[r2SCAN+U] 9R-barium manganite (R-3m): magnetic moment = 0.00 μB per formula unit
[r²SCAN] YReFe2B2 (yttrium rhenium iron boride) (R-3m): magnetic moment = 4.52 μB per formula unit
[r2SCAN+rVV10] CuInAlTe4 (copper indium aluminum telluride) (I-4): magnetic moment = 0.00 μB per formula unit
[PBE] Cs5Cu2F8 (Immm): magnetic moment = 1.00 μB per formula unit
[r²SCAN] GeS2Sc3 (Immm): magnetic moment = 0.00 μB per formula unit
[r2SCAN+U] Ruddlesden-Popper Fe2O7Sr3: magnetic moment = 8.00 μB per formula unit
[PBE0] NiO4Te (Pnc2): magnetic moment = 0.00 μB per formula unit
[HSE06] Pb2Ti3O8 (C2/m): magnetic moment = 0.00 μB per formula unit
[r²SCAN] intermetallic Hf9CdSn2 (P4/mmm): magnetic moment = 0.00 μB per formula unit
[PBEsol] CoNiB (cobalt nickel boride) (Fmmm) (remark: other calculations of this phase find no net moment): magnetic moment = 0.54 μB per formula unit
[r²SCAN] EuIr2Si2 (europium iridium silicide) (I4/mmm) (remark: the magnetic order is undecided): magnetic moment = 0.00 μB per formula unit
[r2SCAN+U] FeGe2O4 (Imma): magnetic moment = 0.00 μB per formula unit
[r2SCAN+rVV10] BaLuCuTe3 (barium lutetium copper telluride) (Cmcm): magnetic moment = 0.00 μB per formula unit
[HSE06] AuF3Lu2O2 (C2/m): magnetic moment = 0.00 μB per formula unit
[PBE] Dy3Co11B4 (dysprosium cobalt boride) (P6/mmm) (remark: 4f moments left out): magnetic moment = 7.17 μB per formula unit
[r2SCAN+rVV10] K2PrS4Sb (P2/c) (remark: 4f moments left out): magnetic moment = 0.00 μB per formula unit
[LDA] CsFeF6 (cesium iron fluoride) (R-3m) (remark: another spin order may be lower): magnetic moment = 3.00 μB per formula unit
[r2SCAN+rVV10] F8TeTi (Pca2_1): magnetic moment = 0.00 μB per formula unit
[r2SCAN+U] CsMnF4 (cesium manganese fluoride) (Pmma): magnetic moment = 0.00 μB per formula unit
[HSE12s] intermetallic Pu3Pb (P4mm): magnetic moment = 0.00 μB per formula unit
[r²SCAN] intermetallic MnPd4Al3 (R-3m): magnetic moment = 4.41 μB per formula unit
[r²SCAN] niobium monosulfide (P-6m2): magnetic moment = 0.00 μB per formula unit
[TM] intermetallic Fe3PtNi2 (Pmma) (remark: another spin order may be lower): magnetic moment = 9.70 μB per formula unit
[PBEsol] LiZn2Mn3O8 (lithium zinc manganese oxide) (R3m) (remark: another spin order may be lower): magnetic moment = 8.00 μB per formula unit